We ran r²SCAN on tetragonal V-W-Ni compound VWNi6 (space group P4/mmm, #123) (remark: the magnetic order is undecided) and found that its magnetic moment is 0.15 μB per formula unit.
We ran HSE on cubic Cs2KTaS4 (cesium potassium tantalum sulfide) (space group P213, #198) and found that its magnetic moment is 0.00 μB per formula unit.